bilayer Ruddlesden-Popper Mo2O7Sr3, j: 0.0, double counting: following, bands: r2scan, kelvin: 600 by r2SCAN+DMFT at 600 K with J = 0 eV → minimum of the magnetic-ion character at the VBM and at the CBM (DMFT, 0 if gapless or if the gap is set by a wide band) 0.00 %
spinel AgIn5S8, substitutional N impurity at the S site (NS), site 16e at 0.38 0.38 0.38 by r2SCAN with HSE06 band edges → (2+/3+) thermodynamic transition level above the valence band edge 0.08 eV, (2+/3+) thermodynamic transition level below the conduction band edge 0.87 eV
Mg2Zn3S2Te3 (space group Imm2) by r2SCAN+D3(BJ)-ATM → average high-frequency dielectric constant 5.982, static refractive index n(0) averaged over directions 2.446
GeP2Se2Zn3 (space group P-4m2, tetragonal), bands: hse06, direction: fastest, kelvin: 300, field: 100, length: 50 by ensemble Monte Carlo (on r2SCAN's valleys corrected by HSE06) → peak drift velocity vp of electrons 1.10 10⁷ cm/s, field strength at which the electron drift velocity rises to 90% of its maximum 14 kV/cm, drop in electron drift velocity from its peak to its value at twice the peak field 10 %, v_drift (electrons, F = 100 kV/cm) 0.91 10⁷ cm/s, average energy per electron in an electric field of 100 kV/cm 0.264 eV, average electron velocity over the first 50 nm at 100 kV/cm 1.38 10⁷ cm/s
Al2CGa (space group P63/mmc, hexagonal) by rMS-RPBEl → formation energy per atom -0.06 eV atom⁻¹
monoclinic GeP (space group C2/m, monoclinic), CB electrons by r2SCAN with spin–orbit coupling (remark: The undoped crystal's own electrons and holes change the coefficient by 10 μV/K or more up to 10¹⁹ per cm³ at 900 K, and the second set's often at heavier doping and lower temperature too. Those values hang on the gap, and on giving electrons and holes the same relaxation time. r2SCAN usually makes a gap too narrow. HSE06 gives these bands a gap of 1.10 eV) → peak thermoelectric power factor per relaxation time at room temperature for a thermopower magnitude of 100 μV/K or more 14 ×10¹⁰ W/(m K² s)
ThBC (space group P4122) by r²SCAN → real permittivity ε′ at 633 nm 1.1, imaginary dielectric function ε2(633 nm) 12
S6SnTa3 (space group P63/mcm, hexagonal), positive charge carriers (holes) by HSE06 with spin–orbit coupling → S at carrier concentration 1e+18 cm⁻³ and T = 300 K 10 uV/K, S at carrier concentration 1e+19 cm⁻³ and T = 300 K 10 uV/K, S at carrier concentration 1e+20 cm⁻³ and T = 300 K 10 uV/K, S at carrier concentration 1e+21 cm⁻³ and T = 300 K 8 uV/K
Si0.5K0.29B0.21O1.46 glass by r2SCAN+rVV10 (remark: a learned potential made the glass) → constant-volume specific heat (harmonic approximation, 100 K) 0.349 J/g·K, constant-volume specific heat (harmonic approximation, 150 K) 0.485 J/g·K, constant-volume specific heat (harmonic approximation, 200 K) 0.594 J/g·K, constant-volume specific heat (harmonic approximation, 250 K) 0.684 J/g·K, constant-volume specific heat (harmonic approximation, 300 K) 0.760 J/g·K, constant-volume specific heat (harmonic approximation, 400 K) 0.878 J/g·K
O24P6Sb3W (space group R3, rhombohedral) by r2SCAN+U → total spin magnetization with SOC 1.00 μB per formula unit
Ta0.72Al0.28O2.22 glass by r2SCAN+rVV10 (remark: a learned potential made the glass) → Cahill-Pohl minimum thermal conductivity at room temperature 0.80 W m⁻¹ K⁻¹, Cahill-Pohl lower limit to the thermal conductivity at high T 0.86 W m⁻¹ K⁻¹, longitudinal acoustic (LA) sound velocity vLA 4.23 km/s, transverse sound speed cT 2.34 km/s
Ag3F6I2Ru (space group C2/m, monoclinic) by r2SCAN shifted to the HSE06 gap → long-wavelength refractive index 2.32, ε∞ 5.39, optical constant n at 589 nm 2.00, birefringence Δn at long wavelengths 0.253, optical birefringence at 589 nm 0.288, direct absorption onset at α = 1 μm⁻¹ 0.93 eV
Al5MgY6 (space group Cmmm, orthorhombic) by r²SCAN (remark: metallic, and in good metals electrons carry most of the heat) → electronic heat conductivity λe at room temperature by the Wiedemann–Franz–Lorenz law 27 W m⁻¹ K⁻¹, Pugh's ratio B/G 1.54, longitudinal acoustic velocity 5.41 km/s, transverse sound velocity 3.19 km/s, Debye velocity 3.54 km/s, θ_Debye 366 K, κ_min 0.79 W m⁻¹ K⁻¹
N6TiZn3Zr2 (space group C2/m, monoclinic) by r²SCAN → wavenumber of the lowest-lying optical phonon at the Brillouin zone centre (negative if imaginary) -140.4 cm⁻¹
CuPdTe3 (space group P21/m, monoclinic) by r2SCAN+rVV10 → Cu 3d PDOS per atom integrated over occupied states 9.7, occupied Cu 3d band center relative to the Fermi level -2.91 eV, Pd 4d PDOS per atom integrated over occupied states 9.1, occupied Pd 4d band center relative to the Fermi level -3.71 eV, Te 5s PDOS per atom integrated over occupied states 1.9, occupied Te 5s band center relative to the Fermi level -11.66 eV
AsCeO4 (space group I41/amd, tetragonal) by r2SCAN+U → energy above hull (E_hull) 8 meV atom⁻¹, mass per unit volume 5.26 g cm⁻³